- cubic Fe7InN2 (space group Fm-3m, No. 225), (001)-plane biaxial strain: +1.5%: HSE06 hybrid DFT calculated bandgap 0.00 eV
- orthorhombic Y2Fe2In (space group Cmmm, No. 65), (010)-plane biaxial strain: +0.8%: GGA-PBEsol calculated bandgap 0.00 eV
- monoclinic Ac2NSeI (space group C2/m, No. 12): M08-SO calculated bandgap 3.57 eV
- triclinic MgV4S8 (space group P-1, No. 2): r2SCAN meta-GGA calculated bandgap 0.26 eV
- monoclinic Pd5Ag (space group C2/m, No. 12): GGA-PBEsol calculated bandgap 0.00 eV
- Hf2TaV3C4 (space group P-3m1): HSE06 hybrid DFT calculated bandgap 0.00 eV
- tetragonal Fr2NiI5 (space group I4mm, No. 107): HSE06 hybrid DFT calculated bandgap 0.43 eV
- CdAlSbTe (space group R3m): evGW0@r²SCAN calculated bandgap 2.00 eV